Computed values

Q: What does r2SCAN give for Ba2HfVS6 [Fm-3m]?
A: The unscreened plasma energy of free electrons is 1.94 eV, the lowest plasmon is 13.10 eV, the sunlight absorbed by an opaque piece is 72 %, the daylight through a 10 nm film is 54 % and the mean interband ε2 from 800 to 2500 nm is 3.4.